Computed values

r²SCAN predicts that rhombohedral YPt3Al9 intermetallic (R32) has a real part of the dielectric constant at a wavelength of 633 nm of 12 and an Im(ε) at 633 nm of 20. r²SCAN gives orthorhombic MnCoB2 (manganese cobalt boride) (Pmc21) a real part of the dielectric constant at a wavelength of 633 nm of -0.09 and an Im(ε) at 633 nm of 26. r²SCAN predicts that tetragonal Hf2TiP2 (hafnium titanium phosphide) (P4/mbm) has a real part of the dielectric constant at a wavelength of 633 nm of 2.1 and an Im(ε) at 633 nm of 16. r²SCAN predicts that Hf2Ta2Al3 (P6/mmm) has a real part of the dielectric constant at a wavelength of 633 nm of -4.3 and an Im(ε) at 633 nm of 30. r²SCAN gives tetragonal Cr4Mn5Al intermetallic (P4/mmm) a real part of the dielectric constant at a wavelength of 633 nm of 4.9 and an Im(ε) at 633 nm of 13. r²SCAN predicts that monoclinic CoPt3 intermetallic (C2/m) has a real part of the dielectric constant at a wavelength of 633 nm of -17 and an Im(ε) at 633 nm of 25. r²SCAN predicts that orthorhombic Cu8AlSi2 (copper aluminum silicide) (Immm) has a real part of the dielectric constant at a wavelength of 633 nm of -9.2 and an Im(ε) at 633 nm of 12. r²SCAN gives cubic TiNiPtGa intermetallic (F-43m) a real part of the dielectric constant at a wavelength of 633 nm of 13 and an Im(ε) at 633 nm of 16.